Computed values

[PBE0] orthorhombic HfO2 (hafnium(IV) oxide) (Pca21), complex formed by a F-for-O substitution and the O self-interstitial (remark: F_O–O_i(-1) has rearranged away from the named sites): complex binding energy for F(O)^{+} + O(i)^{2-} -> (F(O)-O(i))^{-} (positive = bound) = 1.10 eV